Compound, Symmetry, Theory, Remark, Result
CuAu-ordered CuInS₂, -, DFT-LDA, -, volume of the unit cell 80.41 Å³; number of atoms in the cell 4; volume per atom 20.10 Å³
Cs₃AsS₄, I4̄3m, r2SCAN+rVV10, -, volume of the unit cell 565.4 Å³; number of atoms in the cell 16
MoFeGe, F4̄3m, r2SCAN+rVV10, -, volume of the unit cell (12 atoms) 172.6 Å³
NpI5, P-1, r2SCAN+rVV10, -, volume of the unit cell 534.6 Å³; number of formula units Z 2; volume per atom 44.55 Å³
Ag₄HF₃, Pm3̄m, HSE, -, volume of the unit cell 118.0 Å³; number of atoms in the cell 8
Pt₃IrAl₄, R3, GGA-PBEsol, -, volume of the unit cell (hexagonal axes) 343.6 Å³; number of formula units Z 3; volume per atom 14.32 Å³
UAsSe, P4/nmm, rVV10, -, volume of the unit cell 140.8 Å³; number of atoms in the cell 6; volume per atom 23.46 Å³
MgCdZn₂O₄, Imm2, PBE+D3, "doubtful: the cells may differ in a second way, such as a distortion that only some of them made, so their differences needn't come from the stated change", volume of the unit cell 350.2 Å³; number of formula units Z 4
In3GaS6, R3, PBE+D3(BJ), -, "volume of the unit cell (hexagonal axes, 30 atoms) 633.0 Å³; volume per atom 21.10 Å³"
Cr₃Bi₂, R3̄m, DFT-LDA, -, "volume of the unit cell (hexagonal axes, 30 atoms) 527.1 Å³; volume per atom 17.57 Å³"
LiMg₄Sn₂B₆, P3̄m1, r2SCAN+rVV10, -, volume of the unit cell 169.0 Å³; number of formula units Z 1; volume per atom 13.00 Å³
Zr₂SnSSe₅, Cm, r2SCAN+D3(BJ), doubtful, volume of the unit cell 462.4 Å³; number of atoms in the cell 18
Sc₂Mg₅N, R3̄m, r²SCAN, -, volume of the unit cell (hexagonal axes) 487.7 Å³; number of atoms in the cell 24; volume per atom 20.32 Å³
In₂Ga₂P₃Sb, Cmm2, PET-OMAD-S (machine-learned potential), -, volume of the unit cell (16 atoms) 394.7 Å³; volume per atom 24.67 Å³
Ag4PtCu3, C2/m, PET-OMat-S (machine-learned potential), -, volume of the unit cell 245.9 Å³; number of formula units Z 2
Sc₁₀Bi₅Sb₃Te₂, Amm2, GGA-PBEsol, -, volume of the unit cell (40 atoms) 1013 Å³; volume per atom 25.34 Å³
Ti₂VPd, P4/mmm, r²SCAN, -, volume of the unit cell (4 atoms) 61.48 Å³
Ti₃Ni, Pm3̄m, GGA-PBE, -, volume of the unit cell 60.94 Å³; number of formula units Z 1
Zr₃NbO₈, P4̄3m, HSE, -, volume of the unit cell (12 atoms) 131.1 Å³
In₃AlN₂Sb₂, Cmm2, r²SCAN, -, volume of the unit cell 355.0 Å³; number of atoms in the cell 16
La₂CdPbO₄Br₂, Amm2, r²SCAN, -, volume of the unit cell 441.3 Å³; number of atoms in the cell 20
TaNbAsP, Cm, rev-vdW-DF2, -, volume of the unit cell 269.3 Å³; number of formula units Z 4
LaYTi₂Se₆, Fm3̄m, SevenNet-0 (machine-learned potential), -, volume of the unit cell (40 atoms) 961.2 Å³
LaMnNi2, P4/mmm, r²SCAN, -, volume of the unit cell 149.1 Å³; number of formula units Z 2
MgS₂C₂O₆F₆, R3̄, rVV10, -, "volume of the unit cell (hexagonal axes, 51 atoms) 668.9 Å³"
filled skutterudite YFe₄P₁₂, -, r²SCAN, -, volume of the unit cell (34 atoms) 466.8 Å³
ZrS3, Cmcm, HSE06+D3, -, volume of the unit cell (16 atoms) 343.5 Å³
ThSnI6, P-31c, r2SCAN+rVV10, -, volume of the unit cell 717.3 Å³; number of atoms in the cell 16
SrPtBr₆, C2/c, r2SCAN+rVV10, -, volume of the unit cell (Z = 4) 937.3 Å³; volume per atom 29.29 Å³
MoHfP₂, P3̄m1, DFT-LDA, -, volume of the unit cell 61.34 Å³; number of formula units Z 1
WCo₅Pt₆, Cmmm, r2SCAN+rVV10, -, volume of the unit cell (24 atoms) 325.4 Å³
KScSn₂O₆, Pmm2, MACE-MPA-0 (machine-learned potential), -, volume of the unit cell (10 atoms) 140.4 Å³